First-principles data

Crystal; Symmetry; System; Theory; Remark; Result
monoclinic Tl2HgNp3O12; C2/m, No. 12; -; r²SCAN; -; "Np 6d orbital occupancy per atom 1.7; mean energy of the filled neptunium 6d states measured from the valence band edge -3.87 eV; Np 5f orbital occupancy per atom 3.6; mean energy of the filled neptunium 5f states measured from the valence band edge -2.28 eV; O 2p orbital occupancy per atom 4.5; mean energy of the filled oxygen 2p states measured from the valence band edge -2.66 eV"
cubic Fr2KYBr6; Fm-3m, No. 225; -; r2SCAN+rVV10; -; "closest Y–Br contact distance 2.77 Å; closest K–Br contact distance 3.06 Å; closest Fr–Br contact distance 4.13 Å"
cubic CsPaSe3; Pm-3m, No. 221; -; r2SCAN+rVV10; -; "dE_g/dP 34.7 meV/GPa; theoretical ∂E_g/∂(ln V) -2.06 eV; theoretical derivative of the smallest direct gap with respect to ln V -2.06 eV; bulk modulus of elasticity 59.2 GPa"
trigonal Ti3NbAl2C2; P3m1, No. 156; (0001) facet, Al-terminated, with Ti, C and Nb beneath; r²SCAN; -; E_vac − E_F 4.16 eV
rhombohedral ZnSc2GeO6; R3, No. 146; -; r²SCAN; signs depend on the cell's orientation; "second-order nonlinear coefficient d33 -2.43 pm/V; second-order nonlinear coefficient d31 2.19 pm/V; second-order nonlinear coefficient d11 1.41 pm/V; second-order nonlinear coefficient d22 0.15 pm/V"
anti-CdI2-type Ta2C; -; strained +2.4% in shear between [11-20] and [1-100]; r²SCAN; -; lowest q = 0 optical phonon frequency ν_opt (minus sign if imaginary) 118.4 cm-1
orthorhombic CoPt; Pmma, No. 51; -; r²SCAN; -; "reflectivity (450 nm) 62 %; reflectivity (550 nm) 66 %; reflectivity (633 nm) 68 %; reflectivity (650 nm) 68 %"
monoclinic La8Ni2Rh; C2/m, No. 12; -; r²SCAN; -; "La 5d orbital occupancy per atom 2.2; normalized first moment of the occupied La 5d projected density of states about E_F -1.36 eV; La 4f orbital occupancy per atom 0.1; normalized first moment of the occupied La 4f projected density of states about E_F -1.40 eV; Rh 4d orbital occupancy per atom 8.3; normalized first moment of the occupied Rh 4d projected density of states about E_F -2.94 eV"
NbTi3C4; Pmmm; -; rev-vdW-DF2; -; electronic density of states near the Fermi level (within about 0.2 eV) 0.259 states/eV per atom
tetragonal PbSiN2; I-42d, No. 122; same cell size and shape as CaSiN2; r²SCAN; -; lowest q = 0 optical phonon frequency ν_opt (minus sign if imaginary) -243.6 cm-1
rhombohedral Al6C3N2; R-3m, No. 166; -; r2SCAN with spin–orbit coupling; The undoped crystal's own electrons and holes change the coefficient by 10 μV/K or more up to 10²⁰ per cm³ at 300 K, up to 10²¹ at 600 K and up to 10²¹ at 900 K, and the second set's often at heavier doping and lower temperature too. Those values, of which some even have their sign reversed, hang on the gap, and on giving electrons and holes the same relaxation time. r2SCAN can close a real gap. HSE06 gives these bands a gap of 0.40 eV; "undoped Seebeck coefficient at room temperature -91 μV K⁻¹; undoped Seebeck coefficient at 600 K -81 μV K⁻¹; undoped Seebeck coefficient at 900 K -75 μV K⁻¹"
Bi5Ti2O12; C2/m; -; r²SCAN; -; "energy above the ground-state hull 62 meV/atom; crystal binding energy relative to isolated atoms 4.76 eV atom⁻¹; crystallographic density D_x 8.28 g/cm3; heat of formation with spin-orbit effects included -1.733 eV atom⁻¹"
triclinic RbNaCo2Cl8; P1, No. 1; -; r2SCAN+U+rVV10; -; electron effective mass in a direction tilted 6 degrees from the a axis 36 m0
monoclinic Mn3Zn22; C2/m, No. 12; -; r²SCAN; -; "closest Mn–Zn contact distance 2.53 Å; nearest-neighbour spacing d(Zn–Zn) 2.53 Å"
Si0.23C0.49N0.28 glass (2.348 g/cc); -; -; r2SCAN+rVV10; "a learned potential made the glass; the alloy has partly unmixed"; "minimum thermal conductivity κ_min at room temperature from the Cahill model 1.5 W m⁻¹ K⁻¹; high-T Cahill-Watson-Pohl minimum thermal conductivity 2.3 W m⁻¹ K⁻¹; longitudinal acoustic velocity 9.62 km s⁻¹; v_T 5.73 km s⁻¹"
orthorhombic Co2HfGe; Cmcm, No. 63; -; r²SCAN; -; Co spin moment magnitude (with SOC) 1.34 μ_B
tetragonal SrZn2Si2; I4/mmm, No. 139; -; r²SCAN; -; D(E_F) 0.16 per eV per atom
Ba9Ge4O; I4/m; -; r²SCAN; -; static ε_r 40.8
Al2O3-SrO glass (39.9 mol% Al2O3, balance SrO); -; -; r2SCAN+rVV10; a learned potential made the glass; "electronic contribution to the dielectric constant 2.86; ε(0) 10.0"
ZnVAsO6; P-31c; holes; HSE06 with spin–orbit coupling; -; "Seebeck coefficient at room temperature and a carrier concentration of 1e+18 cm⁻³ 730 μV K⁻¹; Seebeck coefficient at room temperature and a carrier concentration of 1e+19 cm⁻³ 532 μV K⁻¹; Seebeck coefficient at room temperature and a carrier concentration of 1e+20 cm⁻³ 333 μV K⁻¹; Seebeck coefficient at room temperature and a carrier concentration of 1e+21 cm⁻³ 138 μV K⁻¹"
CaB2C2; I4/mcm; (100) surface, 5.3 Å film; GGA-PBEsol; -; theoretical bandgap 1.69 eV
tetragonal BaCaMn2O5; P4/mmm, No. 123; -; PBEsol+DMFT; not the ground state; "largest long-lived d-shell local moment in the paramagnetic state 3.836 μ_B; max. instantaneous d moment 3.930 μ_B"
MgB2O4; Pbcn; face: (1 0 0); r²SCAN; -; "Wulff-averaged surface energy 0.61 J/m2; flatness of the Wulff construction 1.52; crystal elongation from the Wulff construction 1.289; formation energy of a 5-nanometer particle -2.635 eV atom⁻¹; A({100})/A_total from the Wulff construction 1 %"
monoclinic Ti2FeP; P21/m, No. 11; -; r²SCAN; -; volume 14.1 A^3/atom
Sr3AgIn; Cmcm; -; r²SCAN; -; volume 36.5 A^3/atom
orthorhombic NiHf8Te6; Pmmn, No. 59; -; r²SCAN; -; theoretical bandgap 0.00 eV
monoclinic Ca5AsP7; Cm, No. 8; -; DSH; -; theoretical bandgap 1.94 eV
tetragonal BeCN2; I-42d, No. 122; beryllium self-interstitial; r2SCAN with HSE06 band edges; -; "no. of unpaired e⁻ (charge +2) 0.00; no. of unpaired e⁻ (charge +1) 1; no. of unpaired e⁻ (charge 0) 0.00; no. of unpaired e⁻ (charge -1) 1; no. of unpaired e⁻ (charge -2) 0.00"
tetragonal ZrPt8; I4/mmm, No. 139; -; r2SCAN-L; -; formation energy from the elements -0.51 eV atom⁻¹
rhombohedral VMnCo4Ge2; R-3m, No. 166; -; r²SCAN; -; net spin moment 1.00 μB per atom
monoclinic Ba2MgGa2P4; C2/m, No. 12; barium on the magnesium site, Δμ at the growth limit of lowest defect ΔH_f; r2SCAN with HSE06 band edges; further charges may be stable; "charge-state +2 formation energy (E_F at the VB maximum) -0.04 eV; charge-state 0 formation energy (E_F at the VB maximum) 0.92 eV"
hexagonal ScNb3O6; P6322, No. 182; -; r²SCAN; without LO-TO splitting; ω_max(Γ) 711 cm-1